Computed values

We ran DFT (r2SCAN) on TiNi2 (Fd-3m) and found that its unit cell volume (Z = 8) is 293.5 Å³ and its volume per atom is 12.23 Å³.
When Ti2Ni3Bi3 (Fdd2) is calculated with r²SCAN+rVV10, the unit cell volume is 2547 Å³ and the number of atoms in the cell is 128.
When BaCa4Mg (P4/mmm) is calculated with HSE03, the unit-cell volume (Z = 1) is 260.4 Å³.
When CdZnSSe (R3m) is calculated with PW91, the unit cell volume (hexagonal axes) is 297.3 Å³ and the number of atoms in the cell is 12.
We ran vdW-DF-C09 on RuAl2 (Fm-3m) and found that its conventional cell volume (Z = 4) is 202.2 Å³ and its volume per atom is 16.85 Å³.
We ran DFT (PBEsol) on La3ScO6 (R-3) and found that its cell volume V (hexagonal axes, 60 atoms) is 969.1 Å³ and its volume per atom is 16.15 Å³.
We ran BLYP on tetragonal ferrous telluride (remark: it relaxed far from the starting structure) and found that its cell volume is 231.8 Å³ and its number of atoms in the cell is 4.
When Ag2CuIn2 (I4mm) is calculated with AM05, the unit-cell volume (10 atoms) is 182.9 Å³.
When Mg3Y3Au2Ga (P-62m) is calculated with DFT (PBEsol), the volume of the unit cell (Z = 1) is 198.8 Å³.
We ran DFT (PBE) on CsBC2O6 (Cc) and found that its cell volume is 574.0 Å³ and its number of formula units Z is 4.
We ran DFT (r2SCAN) on FeNiGe (P-62m) and found that its unit cell volume (9 atoms) is 113.7 Å³ and its volume per atom is 12.63 Å³.
When Ti3Cd (P63/mmc) is calculated with DFT (PBEsol), the unit cell volume is 137.8 Å³, the number of atoms in the cell is 8 and the volume per atom is 17.22 Å³.